DFT results

compound & symmetry & functional & remark & result \\
\hline
Nb-Ni-Al compound Nb₃Ni₉Al₄ & Pm3̄m & DFT-PBE & - & unit cell volume (16 atoms) 208.5 Å³ \\
In₂PbF₄ (indium lead fluoride) & I4/mmm & DFT (LDA) & - & unit cell volume 246.5 Å³; number of atoms in the cell 14 \\
Mn-Pd-Zn-Al compound MnPdZnAl & F4̄3m & DFT-r2SCAN & - & unit cell volume (16 atoms) 229.9 Å³ \\
C₁₆H₂₂Br₆F₂N₂Sn & P1̄ & r²SCAN+D3(BJ) & doubtful: the cell isn't fully relaxed & unit cell volume (Z = 1) 602.4 Å³ \\
AcAsS & P4mm & DFT-r2SCAN & - & unit cell volume (Z = 4) 320.5 Å³ \\
RuGe & C2/m & rVV10 & - & unit cell volume 256.7 Å³; number of formula units Z 8 \\
Ta₂GeSn & P3m1 & PET-MAD-S 1.6 (machine-learned potential) & - & unit cell volume 89.90 Å³; number of formula units Z 1 \\
ordered Zr₀.₅Ti₀.₅O₂ & C2/m & rigid-ion Morse (force field) & - & unit cell volume 308.1 Å³; number of atoms in the cell 24 \\
B2 HfCo & Pm-3m & DFT-r2SCAN & - & unit cell volume 31.82 Å³; number of formula units Z 1 \\
Ge4Te5 & P-3m1 & r²SCAN+D4 & - & unit cell volume (Z = 1) 246.4 Å³ \\
Pb-Sn compound PbSn & I4̄m2 & MACE-MPA-0 (machine-learned potential) & - & unit cell volume (Z = 2) 123.1 Å³ \\
MgZrIn2 & Cmmm & DFT-r2SCAN & - & unit cell volume 175.8 Å³; number of formula units Z 2 \\
TiZrC2 & R-3m & rev-vdW-DF2 & - & unit cell volume (hexagonal axes) 275.7 Å³; number of formula units Z 6 \\
V₂TiReS₈ (vanadium titanium rhenium sulfide) & Pmm2 & r²SCAN+D3(BJ) & - & unit cell volume 211.0 Å³; number of formula units Z 1 \\
CsScO₂ (cesium scandium oxide) & P4/nmm & r²SCAN+rVV10 & - & unit cell volume 150.8 Å³; number of formula units Z 2 \\
FeOsIn6 & Pmn21 & DFT-PBEsol & - & unit cell volume 340.1 Å³; number of atoms in the cell 16 \\